Simulation summary

r²SCAN predicts that O<sub>6</sub>Se<sub>2</sub>Te in P2<sub>1</sub>/c, monoclinic (remark: has imaginary modes) has a most imaginary phonon frequency of -186 cm-1 and a highest phonon frequency of 824 cm-1.

r2SCAN+rVV10 gives silicon monotelluride in Cm, monoclinic (remark: has imaginary modes) a most imaginary phonon frequency of -36 cm-1, a highest phonon frequency of 498 cm-1 and a highest longitudinal phonon frequency at gamma of 491 cm-1.

r²SCAN gives Hf<sub>3</sub>O<sub>8</sub>Si in I-42m, tetragonal (remark: has imaginary modes) a most imaginary phonon frequency of -18 cm-1, a highest phonon frequency of 929 cm-1 and a highest longitudinal phonon frequency at gamma of 929 cm-1.

r2SCAN+U gives strontium cobalt tungstate in P-1, triclinic (remark: has imaginary modes) a most imaginary phonon frequency of -43 cm-1 and a highest phonon frequency of 842 cm-1.

r2SCAN+rVV10 gives BiSe<sub>3</sub>Te in P2<sub>1</sub>/m, monoclinic (remark: has imaginary modes) a most imaginary phonon frequency of -80 cm-1 and a highest phonon frequency of 240 cm-1.

r²SCAN predicts that BaN<sub>3</sub>V in Cmcm, orthorhombic (remark: has imaginary modes) has a most imaginary phonon frequency of -377 cm-1.

r²SCAN gives NdPt4In in F-43m (remark: has imaginary modes) a most imaginary phonon frequency of -26 cm-1 and a highest phonon frequency of 227 cm-1.

r²SCAN predicts that AsLa<sub>3</sub>O<sub>6</sub> in Cmc2<sub>1</sub>, orthorhombic (remark: has imaginary modes) has a most imaginary phonon frequency of -61 cm-1, a highest phonon frequency of 701 cm-1 and a highest longitudinal phonon frequency at gamma of 699 cm-1.